DFT results

According to HSE06, chalcopyrite zinc silicon arsenide in #122 has a volume of the unit cell (Z = 4) of 346.6 Å³.
At the PBE+U level, LiCaCrF6 in P-31c shows a unit-cell volume of 230.0 Å³, a number of atoms in the cell of 18 and a volume per atom of 12.78 Å³.
At the r2SCAN+D4 level, Heusler Pd2ZrAl in Fm-3m shows a volume of the unit cell (16 atoms) of 263.2 Å³.
According to r²SCAN, RuAgKCl6 in #149 has a cell volume V (9 atoms) of 253.7 Å³.
According to PBEsol, PtIrW2 in #123 has a cell volume V (4 atoms) of 59.58 Å³.
According to PET-OMAD-S (machine-learned potential), AuAg in R-3m has a unit cell volume (hexagonal axes, Z = 3) of 100.5 Å³.
According to r2SCAN+SOC, Al6GaInN8 in #156 has a conventional cell volume (16 atoms) of 178.1 Å³.
At the PET-MAD-S 1.6+D3(BJ) (machine-learned potential) level, WTiO5 in #107 shows a cell volume V of 239.7 Å³, a number of formula units Z of 2 and a volume per atom of 17.12 Å³.